Calculated properties

KNpO5Ti (space group C2/c) was studied in r2SCAN meta-GGA, where its magnetization equals 0.18 T.

Cl6Cu4FMn (space group F-43m) was studied in r2SCAN+U, where its magnetization equals 0.17 T and its electron spin polarisation at ε_F equals 100 %.

Ba2PuO2(PO4)2 (space group C2/m) was studied in r2SCAN+U, where its magnetization equals 0.10 T.

Within r2SCAN+U, F4MnNa (space group P21/c) is found to have a magnetization of 0.60 T.